Computed values

DFT-r2SCAN gives Ti migration by the interstitial mechanism in GaN (wurtzite, charge +2, unpaired electrons: 2) (remark: If the spin changes on the way, to 0 unpaired electrons, the barrier in r2SCAN could be as low as 1.26 eV; If the spin changes on the way, to 0 unpaired electrons, the barrier in HSE06 could be as low as 1.52 eV; this method missed its lab check) a hopping barrier within the (0 0 1) plane of 1.94 eV.
DFT-HSE06 gives diffusion of interstitial Ru in zinc-blende ZnS (2+ charge state) (remark: If the spin changes on the way, to 2 unpaired electrons, the barrier in r2SCAN in the smaller cell could be as low as 1.80 eV; If the spin changes on the way, to 4 unpaired electrons, the barrier in r2SCAN could be as low as 1.71 eV; If the spin changes on the way, to 4 unpaired electrons, the barrier in HSE06 could be as low as 1.87 eV; this method missed its lab check) a barrier to long-range migration in 3D of 2.46 eV.
DFT-r2SCAN gives diffusion of interstitial Ni in corundum aluminum(III) oxide in R-3c, #167 (neutral charge state) an E_mig for 3D diffusion of 1.48 eV.
DFT-r2SCAN gives Be migration by the interstitial mechanism in CdTe (zinc-blende, charge +2) (remark: this method missed its lab check) a barrier to long-range migration in 3D of 0.75 eV.
RPA+ on HSE06's orbitals gives La vacancy hopping in hexagonal lanthanum sesquioxide (3- charge state) (remark: not checked against measurements) a migration barrier for the second-shortest hop (3.85 Å) of 1.69 eV.
RPA+ on r²SCAN's orbitals gives As migration by the interstitial mechanism in Ga2O3 (β-phase, charge +5) (remark: r2SCAN's barrier changed by +0.31 eV from the smaller supercell to the larger, so it may not be converged in the cell's size; In r2SCAN a form with the displaced host atom further from the guest, or the host further rearranged, lies up to 0.4 eV below the lowest compact form; this method missed its lab check) an energy barrier to migration along [0 0 1] of 1.38 eV.
DFT-HSE06 gives diffusion of interstitial Cl in zinc-blende aluminium arsenide in F-43m, #216 (1+ charge state) an E_mig for 3D diffusion of 1.29 eV.
HSE06 on a learned potential's paths gives diffusion of interstitial Sr in orthorhombic inverse perovskite Sr3SiO (ion charge: 2, path: the easiest) an activation energy for migration of 0.17 eV.
DFT-r2SCAN predicts that diffusion of interstitial Li in wurtzite zinc monoxide (1+ charge state) (remark: this method missed its lab check) has an energy barrier to migration along [0 0 1] of 0.64 eV.
DFT-HSE06 predicts that diffusion of interstitial Cu in α-quartz germanium(IV) oxide in P3_121, #152 (2+ charge state, unpaired electrons: 1) has a migration energy (E_m) parallel to [0 0 1] of 0.15 eV.
RPA+ on HSE06's orbitals predicts that diffusion of interstitial Co in 4H-carborundum (1+ charge state, unpaired electrons: 2) (remark: this method missed its lab check) has a hopping barrier within the (0 0 1) plane of 2.17 eV.
RPA+ on HSE06's orbitals gives diffusion of interstitial Ar in diamond-cubic carbon (neutral charge state) (remark: At the highest saddle the closed shell isn't the lowest electronic state; r2SCAN's value in the smaller cell, where this and the later corrections are taken, differs from the larger cell's by 0.23 eV) a barrier to long-range migration in 3D of 2.75 eV.
DFT-HSE06 gives Sn migration by the interstitial mechanism in SiGe (ordered zinc-blende, charge 0) a barrier to long-range migration in 3D of 1.21 eV.
DFT-HSE06 predicts that migration of the F(O)–Vac(O) pair in monoclinic zirconium(IV) oxide (3+ charge state) (remark: The guest and the vacancy have formal charges of one sign, so they may repel, and be kept together only by the definition; this method missed its lab check) has a hopping barrier within the (1 0 0) plane of 1.33 eV.
DFT-r2SCAN gives diffusion of interstitial Ni in zinc-blende boron nitride (2+ charge state, unpaired electrons: 2) (remark: this method missed its lab check) a barrier to long-range migration in 3D of 1.27 eV.
DFT-r2SCAN predicts that diffusion of interstitial Li in α-quartz silicon(IV) oxide (1+ charge state) (remark: this method missed its lab check) has an energy barrier to migration along [0 0 1] of 0.14 eV.
RPA+ on HSE06's orbitals gives W migration by the interstitial mechanism in GaAs (zinc-blende, charge 0) (remark: At the highest saddle the closed shell isn't the lowest electronic state; If the spin changes on the way, to 2 unpaired electrons, the barrier in r2SCAN in the smaller cell could be as low as 1.54 eV; The program warned of excitonic_instability) a barrier to long-range migration in 3D of 2.03 eV.